First-principles data

[the Wannier-Mott model (on r²SCAN's masses and permittivity)] anti-Ruddlesden-Popper Sr₄P₂O [I4/mmm]: calculated binding energy of the exciton that the optical gap counts = 0.06 eV